DFT results

| compound | symmetry | system | method | remark | formation energy of a close antisite pair [eV] |
|---|---|---|---|---|---|
| As$_3$Cr$_4$ | #8 | As_Cr + Cr_As antisite pair, charge: 0 | r2SCAN | - | 2.86 |
| Sr2SnO4 | Cmce | Sn and Sr on each other's sites, charge: 0 | r2SCAN | - | 4.04 |
| NNi$_2$Ta$_4$ | #227 | Ni_Ta + Ta_Ni antisite pair, charge: 0 | r2SCAN | - | 1.98 |
| O$_5$Sc$_2$V | #1 | Sc/V site exchange, charge: 0 | r2SCAN+U | - | 0.44 |
| RuSiY | #62 | Ru_Si + Si_Ru antisite pair, charge: 0 | r2SCAN | - | 2.61 |
| B$_2$Ni$_7$Y$_3$ | #194 | B_Ni + Ni_B antisite pair, charge: 0 | r2SCAN | - | 1.70 |
| MnP-type GeNi | - | Ge_Ni + Ni_Ge antisite pair, charge: 0 | r2SCAN | - | 2.62 |
| Mo$_2$N | #59 | Mo_N + N_Mo antisite pair, charge: 0 | r2SCAN | ends as another defect, in which an exchanged atom lies far from the site that it was given | 9.89 |
| B$_6$La | #221 | B_La + La_B antisite pair, charge: 0 | r2SCAN | ends as another defect, in which an exchanged atom lies far from the site that it was given | 13.92 |
| MgCd4S5 | R3m | Cd and Mg on each other's sites, charge: 0 | r2SCAN+rVV10 | - | -0.05 |
| Al$_4$GeS$_4$ | #205 | Al_Ge + Ge_Al antisite pair, charge: 0 | r2SCAN | - | 2.79 |
| Zr2Co21B6 | Fm-3m | Co and Zr on each other's sites, charge: 0 | r2SCAN | - | 0.34 |